First-principles data

compound	space group	case	theory	remark	result	expt.
ordered WS₁.₅Te₀.₅	-	sulfur-site selenium (site 2 of 3) in a sheet, x_Se = 16.7%	HSE06	doubtful	IP 6.26 eV	-
K₂PtAs₂	C2/c	neutral native arsenic interstitial, supercell size: 30 atoms	HSE06	-	calculated energy gap between occupied and unoccupied states 0.506 eV; total spin moment ms of the cell 1 Bohr magnetons; maximum spin magnetic moment on a single atom 0.164 Bohr magnetons	-
Ba2Au3ZnGa4	P-4m2	-	r²SCAN	-	electronic density of states at the Fermi level N(EF) 0.54 per eV per atom	-
TlSnAsTe₃	P2₁/m	-	r²SCAN+rVV10	-	calculated band gap with SOC 0.00 eV	-
C₁₁H₇N	P2₁	-	r²SCAN50	-	calculated band-gap energy 5.68 eV	-
Na₂Cd(SO₄)₂	C2/c	holes	HSE06 + spin-orbit coupling	-	(S²σ/τ)_max at T = 300 K 11 ×10¹⁰ W/(m K² s); (S²σ/τ)_max at T = 600 K 15 ×10¹⁰ W/(m K² s); (S²σ/τ)_max at T = 900 K 15 ×10¹⁰ W/(m K² s)	-
Li₂CsI₃	P4̄m2	4 GPa	AM05	-	lowest ω_opt(Γ) (< 0 if imaginary) 30.61 1/cm; average ε∞ 3.685; n_avg (long-wavelength limit, mean over directions) 1.919; Δn (ne − no) 0.002	-
Mg₂HgZnSe₄	I4̄2m	vacant magnesium site, at the chemical potential limit most favorable to the defect	r²SCAN+rVV10 with HSE06 band edges	-	ΔEf(q = -2) with the Fermi energy at the VBM 3.98 eV	-
CsAgSiF₆	P312	-	PET-MAD-S 1.6 (machine-learned potential)	-	bulk modulus 29 GPa	-
Rb₂Au₃	Immm	-	r²SCAN	-	plasma energy 3.96 eV; square root of the mean-square Fermi velocity 9.50 ×10⁵ m/s; ρ·λ 31.2 ×10⁻¹⁶ Ω m²; lowest free-carrier plasma energy 2.10 eV; largest principal value of ωp 4.77 eV; ρλ along the most favorable axis 23.3 ×10⁻¹⁶ Ω m²	-
BeCuAuSiSe₄	I4̄	-	PBEsol+U	-	orientationally averaged effective hole mass (harmonic average) 0.172 mₑ	-
C₁₅Bi₂O₁₅W₃	P1̄	1.5 GPa	DD-PBE0+SOC	-	calculated Eg (direct) 2.809 eV	-
TiPdPt	P6₃/mmc	-	WC+SOC	-	DOS within ~0.2 eV of EF 0.756 states/eV per atom	-
ScCoC	P4₂/mmc	antiferromagnetic order between adjacent (110) planes	WC	-	calculated band-gap energy 0.00 eV	-
Sr₂CoWO₆	C2/m	-	r²SCAN+U	-	average spin moment per Co atom including induced moments 3 Bohr magnetons	-
ordered Zr₀.₂₅Ti₀.₇₅N	Pm3̄m	-	r²SCAN	-	mean force-constant self-term for Zr 338 N/m; mean force-constant self-term for Ti 150 N/m; mean force-constant self-term for N 217 N/m	-
zincblende ZnS	F4̄3m	sulfur-site phosphorus	r²SCAN with HSE06 band edges	-	(2+/1+) level relative to the valence band maximum 0.08 eV; (2+/1+) level's depth below the conduction band minimum 3.29 eV; (0/1-) level relative to the valence band maximum 1.01 eV; (0/1-) level's depth below the conduction band minimum 2.36 eV	ZnS (phase not stated): defect level above the valence band = 550 meV (for P, acceptor)
Mg₃Ir₄Al₇	C2/m	-	r²SCAN	-	elastic stiffness C46 -6.4 GPa	-
Na₄SeO₅	P1̄	-	r²SCAN	-	elastic stiffness C11 114 GPa; elastic stiffness C12 24.1 GPa; elastic stiffness C13 18.7 GPa; elastic stiffness C22 111 GPa; elastic stiffness C23 31.7 GPa; elastic stiffness C33 109 GPa	-
VPO₄	Pnma	-	r²SCAN+U	without LO-TO splitting	highest Γ-point phonon frequency 1258 1/cm	-
Mg3In8	C2/m	-	r²SCAN	-	In 5s partial density of states at the Fermi level per eV per In atom 0.14; In 5p partial density of states at the Fermi level per eV per In atom 0.32	-
Cs2AlBr5	P4/mmm	-	PET-MAD-S 1.6 (machine-learned potential)	-	lowest ω_opt(Γ) (< 0 if imaginary) -125.6 1/cm	-
Mn₂Pd₅Pt₂	P1̄	-	r²SCAN	-	elastic stiffness C11 279 GPa; elastic stiffness C12 117 GPa; elastic stiffness C13 140 GPa; elastic stiffness C22 283 GPa; elastic stiffness C23 130 GPa; elastic stiffness C33 270 GPa	-
TlMoO₂(PO₄)	Fddd	-	r²SCAN + spin-orbit coupling	-	spin splitting ΔEVB 0.00 meV; valence-band spin-splitting constant 0.00 eV Å; conduction band spin-splitting energy 0.00 meV; SOC-induced spin-splitting parameter α (conduction band) 0.00 eV Å	-